Simulation summary

formula  symmetry  case  method  result
PuGa6  P4/nbm  -  DFT-r2SCAN  N(EF) 0.44 per eV per atom
MgRuPtGa  F4̄3m  -  DFT-r2SCAN  shortest Mg–Ru distance 2.64 Å; shortest Pt–Ga distance 2.64 Å; shortest Ru–Ga distance 2.64 Å
Ag₂AuAlF₆  C2/m  -  DFT-r2SCAN  dimensionless Fröhlich coupling strength for electrons 3.07; polaronic binding energy of a conduction electron 116 meV; electron-polaron mass m_pol 2.2 m0; valence-band Fröhlich constant 5.25; binding energy E_pol of a hole polaron 209 meV; average LO phonon energy 38 meV
BaSeS₂  P4̄2₁m  Se 3d5/2 core-level photoemission  DFT-HSE06  core-electron binding energy (CEBE) measured from the VB top 54.07 eV
ScAlTeO₆  P312  -  DFT-HSE06  computed band gap 5.18 eV
SrCaPd₂  P4/mmm  -  DFT-r2SCAN  interband part of Im ε(ω) at a photon energy of 3 eV 5.9; interband part of Im ε(ω) at a photon energy of 5 eV 3.9
K₂CuIBr₆  I4/mmm  -  DFT-r2SCAN  Eg (r2SCAN, no SOC) 0.26 eV
Mn₅Al  Cmmm  -  DFT-r2SCAN  B0 74 GPa